First-principles data

TiO(NO3)2 in C2/c was studied in r2SCAN+U+rVV10, where its net magnetic moment equals 0.00 μB per formula unit.